| Compound | Symmetry | Theory | Result |
|---|---|---|---|
| LaNiCuGa | R3m, no. 160 | r2SCAN | ε2 at 3 eV excluding the intraband (Drude) term 9.7; ε2 at 5 eV excluding the intraband (Drude) term 5.9 |
| ScTiTaO6 | P42nm | r2SCAN | maximum clamped-ion Pockels coefficient 0.43 pm/V |